Calculated properties

When the AgScSe2(10-10) surface (P-3m1) (Se termination above AgSc, from the bulk band edges) is calculated with DFT-HSE06, the surface electron affinity is 4.3 eV.
When Co4In3Mn (R-3m) (+1.5% biaxial strain in (0001), no Poisson relaxation) is calculated with PBEsol+DMFT, the largest paramagnetic-state d-shell local moment at long times is 3.649 Bohr magnetons and the max. d-shell μ_inst is 3.788 Bohr magnetons.